DFT results

At the scattering in proportion to the density of states in r²SCAN with spin-orbit coupling level, trigonal Bi2Zn2LiNa in P-3m1 (temperature: 300, doping: 20) shows a Seebeck coefficient with 10²⁰ electrons per cm³ at 300 K, with scattering in proportion to the density of states of 25 μV/K and a Seebeck coefficient with 10²⁰ holes per cm³ at 300 K, with scattering in proportion to the density of states of -66 μV/K.